DFT results

Q: What does MACE-MPA-0 (machine-learned potential) give for LaCuAl2Ga (space group I4mm, tetragonal) (under biaxial strain of +3% in the (001) plane, other dimensions fixed)?
A: The minimum optical phonon frequency ω_min at the Γ point (imaginary modes negative) is 87.99 cm⁻¹.